Computed values

r²SCAN run on Nd4Ni3Ga [Pmm2] finished: unit-cell volume = 183.0 Å³, number of atoms in the cell = 8
r²SCAN run on AuI2 [C2/c] finished: unit-cell volume = 1016 Å³, number of formula units Z = 8
HSE06 run on BaHgSnS4 [Ama2] finished: unit-cell volume = 804.4 Å³, number of atoms in the cell = 28
r²SCAN run on Tl2PbSnF6 [P4/mmm] finished: unit-cell volume = 209.6 Å³, number of formula units Z = 1
PBEsol run on B2 RuTi [Pm-3m] finished: unit-cell volume = 28.34 Å³, number of atoms in the cell = 2
PBEsol run on CsRbLi2Te2 [P4mm] finished: unit-cell volume = 196.9 Å³, number of formula units Z = 1, volume per atom = 32.82 Å³
SevenNet-l3i5 (machine-learned potential) run on LaAgTa2O7 [I-4m2] finished: unit-cell volume = 333.0 Å³, number of formula units Z = 2, volume per atom = 15.14 Å³
MACE-MPA-0 (machine-learned potential) run on Ba3SnNb2O9 [P4/mmm] finished: unit-cell volume (Z = 1) = 218.7 Å³, volume per atom = 14.58 Å³
r²SCAN run on Zr3Ir3SiB2 [P-62m] finished: unit-cell volume (Z = 1) = 129.6 Å³
r²SCAN run on TbNiSb2 [P4/nmm] finished: unit-cell volume = 178.3 Å³, number of atoms in the cell = 8, volume per atom = 22.29 Å³
PBE run on VCo4Ge2 [P42/mnm] finished: unit-cell volume = 179.5 Å³, number of formula units Z = 2
CHGNet 0.3.0 (machine-learned potential) run on platinum (Pt) finished: unit-cell volume = 62.88 Å³, number of atoms in the cell = 4
AM05+U run on YAgTe2 [P-3m1] finished: unit-cell volume = 109.7 Å³, number of atoms in the cell = 4, volume per atom = 27.44 Å³
r²SCAN run on VRhGa2 [P4/mmm] finished: unit-cell volume = 56.48 Å³, number of formula units Z = 1
r²SCAN run on NiInGaS4 [P3m1] finished: unit-cell volume = 150.3 Å³, number of atoms in the cell = 7, volume per atom = 21.47 Å³
r2SCAN+rVV10 run on V2CS2 [R-3m] finished: unit-cell volume (hexagonal axes, 15 atoms) = 205.3 Å³, volume per atom = 13.69 Å³